Computed values

With r²SCAN, we obtain for N₂TeTh₂ (space group I4/mmm, no. 139) (T/K = 600) a phonon frequency below which 50% of the heat is carried of 78 1/cm and a phonon frequency below which 90% of the heat is carried of 430 1/cm. With r2SCAN+U, we obtain for O₅PSnV (space group P1̄, no. 2) (T/K = 600) a phonon frequency below which 50% of the heat is carried of 65 1/cm and a phonon frequency below which 90% of the heat is carried of 456 1/cm. Calculations on Sr2MnHfO6 (space group I4/m) (at 600 K) with r2SCAN+U yield a phonon frequency below which 50% of the heat is carried of 155 1/cm and a phonon frequency below which 90% of the heat is carried of 408 1/cm. Calculations on TaW₃ (space group Fm3̄m, no. 225) (T/K = 300) with r²SCAN yield a phonon frequency below which 50% of the heat is carried of 124 1/cm and a phonon frequency below which 90% of the heat is carried of 172 1/cm. With r²SCAN, we obtain for ordered Na₀.₅Li₀.₅NbSe₂ (space group P3̄m1, no. 164) (T/K = 600) a phonon frequency below which 50% of the heat is carried of 90 1/cm and a phonon frequency below which 90% of the heat is carried of 130 1/cm. Calculations on Ca4PdO6 (space group R-3c) (at 300 K) with r²SCAN yield a phonon frequency below which 50% of the heat is carried of 85 1/cm and a phonon frequency below which 90% of the heat is carried of 264 1/cm. Calculations on CuF₆Pt (space group P1̄, no. 2) (T/K = 600) with r²SCAN yield a phonon frequency below which 50% of the heat is carried of 51 1/cm and a phonon frequency below which 90% of the heat is carried of 158 1/cm. With r²SCAN, we obtain for ordered Ga₀.₇₅Al₀.₂₅P (space group I4̄2m, no. 121) (T/K = 600) a phonon frequency below which 50% of the heat is carried of 55 1/cm and a phonon frequency below which 90% of the heat is carried of 109 1/cm. With r²SCAN, we obtain for sillenite bismuth silicon oxide (T/K = 300) a phonon frequency below which 50% of the heat is carried of 28 1/cm and a phonon frequency below which 90% of the heat is carried of 240 1/cm. With r²SCAN, we obtain for GeRu₂Zr (space group Fm3̄m, no. 225) (T/K = 300) a phonon frequency below which 50% of the heat is carried of 124 1/cm and a phonon frequency below which 90% of the heat is carried of 198 1/cm.